Calculations on rhombohedral lithium zinc phosphide (LiZn4P3) [R3m] with DFT (r2SCAN) yield an ion-clamped dielectric constant of 11.37.
Calculations on CePO4 [I-42m] with r2SCAN+U yield a formation energy per atom of -3.32 eV per atom. Experimentally, CePO4 (monoclinic, P21/c) has a formation enthalpy of -1939 kJ/mol, or -3.349 eV/atom.
With DFT-PBEsol, we obtain for rhombohedral hafnium tungsten carbide (Hf4WC5) [R-3m] a density of states within about 0.2 eV of the Fermi energy of 0.205 states/eV per atom.
With hybrid DFT (HSE06), we obtain for cubic ordered RbI0.5Cl0.5 [Fm-3m] a calculated Eg^dir of 5.53 eV.